DFT results

## ZrNiSi (Imma)
SevenNet-l3i5 (machine-learned potential) results
conventional cell volume: 171.3 Å³
number of formula units Z: 4

## ZrNbC₂ (R-3m)
AM05 results
unit cell volume (hexagonal axes, 12 atoms): 141.2 Å³

## Cu₃AsTe₄ (Pmn2₁)
PBEsol results
conventional cell volume: 413.5 Å³
number of formula units Z: 2
volume per atom: 25.84 Å³

## C3H5N5 (P21/c)
PET-OMat-S+D3(BJ) (machine-learned potential) results
cell volume V (Z = 4): 461.4 Å³

## Li₄H₁₆PN₃C₄O₁₂ (P1)
r2SCAN+D3(BJ) results
unit cell volume (40 atoms): 356.5 Å³

## TaWIrCo₅ (Amm2)
HSE06 results
cell volume V: 190.7 Å³
number of atoms in the cell: 16

## Mn₂Fe₇Co (P1)
MEAM (force field) results
conventional cell volume (Z = 1): 117.6 Å³

## ZrNbCN (P21/m)
HISS results
unit cell volume: 91.86 Å³
number of atoms in the cell: 8
volume per atom: 11.48 Å³

## Pt2GaSi (P21/m)
r2SCAN results
unit cell volume: 123.8 Å³
number of formula units Z: 2

## rutile GeO₂ (P4₂/mnm)
MACE-MPA-0 (machine-learned potential) results
volume of the unit cell: 58.37 Å³
number of atoms in the cell: 6
volume per atom: 9.728 Å³

## LuGaSn2 (P4/nmm)
r2SCAN results
volume of the conventional unit cell (8 atoms): 182.6 Å³
volume per atom: 22.82 Å³

## FeIr4Cd3 (P4/mmm)
r2SCAN results
unit cell volume (8 atoms): 125.9 Å³